Calculated properties

## O14STe4Tm2 [P-1, no. 2]
r2SCAN shifted to the HSE06 gap results
zero-frequency electronic refractive index: 1.97
clamped-ion dielectric permittivity ε(∞): 3.88
refractive index at 589 nm: 2.01
birefringence Δn at long wavelengths: 0.107
birefringence Δn at 589 nm: 0.118
Abbe no.: 32

## cesium pertechnetate (CsTcO4) [Pnma, no. 62]
r2SCAN shifted to the HSE06 gap results
zero-frequency electronic refractive index: 1.87
clamped-ion dielectric permittivity ε(∞): 3.49
refractive index at 589 nm: 1.92
birefringence Δn at long wavelengths: 0.006
birefringence Δn at 589 nm: 0.007
Abbe no.: 24